Calculated properties

We ran DFT-r2SCAN on YRh₂Al [Fm-3m] and found that its Y-4d N(EF) per eV per Y atom is 0.22, its Rh-4d N(EF) per eV per Rh atom is 0.10 and its Al-3p N(EF) per eV per Al atom is 0.22.
We ran DFT-r2SCAN on NaSrPt₆B₂ [P6/mmm] and found that its avg. Bader charge (Na) is 0.81 e, its avg. Bader charge (Sr) is 1.40 e, its avg. Bader charge (Pt) is -0.50 e and its avg. Bader charge (B) is 0.41 e.
We ran HLE17 on Sn₃PtS₇Te [R3m] (under uniaxial strain of +2% in the [0001] direction) and found that its calculated minimum direct energy gap is 0.894 eV.
We ran the study of adsorption in HSE06+D4 (starting from r2SCAN's structures) on the (131) surface of TiV₅C₆ [C2/m] and found that its energy of adsorption of hydrogen from D4-corrected HSE06 is -0.09 eV, its energy of adsorption of OH from the D4-corrected HSE06 hybrid functional is -0.36 eV and its ΔΔE_ads(H − OH) with the D4-corrected HSE06 hybrid functional is 0.27 eV.